First-principles data

We ran r2SCAN with HSE06 band edges on interstitial N in Sr7GeN6 (Pbcn) (in equilibrium with the phases into which the crystal would decompose) (remark: further charges may be stable) and found that its E_f(q = +3, E_F = E_VBM) is -0.40 eV, its E_f(q = +2, E_F = E_VBM) is -0.09 eV, its E_f(q = +1, E_F = E_VBM) is -0.26 eV, its E_f(q = 0, E_F = E_VBM) is 1.11 eV and its E_f(q = -1, E_F = E_VBM) is 3.37 eV. When Al on Be's site in SrBe2N2 (I4/mcm) (in the growth that favours it most) is calculated with r2SCAN with HSE06 band edges, the E_f(q = +1, E_F = E_VBM) is -0.73 eV. When an interstitial H atom in Mg2SiO4 (Cmc21, orthorhombic) (in the growth that favours it most) is calculated with r2SCAN with HSE06 band edges, the E_f(q = +1, E_F = E_VBM) is -1.69 eV and the E_f(q = -1, E_F = E_VBM) is 7.17 eV. We ran r2SCAN with HSE06 band edges on B on Si's site in SiP2O7 (P63/m) (in the growth that favours it most) (remark: further charges may be stable) and found that its E_f(q = 0, E_F = E_VBM) is 4.36 eV and its E_f(q = -1, E_F = E_VBM) is 6.68 eV. We ran r2SCAN+rVV10 with HSE06 band edges on an As dopant on a Cr site in CrO3 (Ama2, orthorhombic) (in equilibrium with the phases into which the crystal would decompose) and found that its E_f(q = +1, E_F = E_VBM) is 0.31 eV, its E_f(q = 0, E_F = E_VBM) is 1.91 eV and its E_f(q = -1, E_F = E_VBM) is 3.95 eV.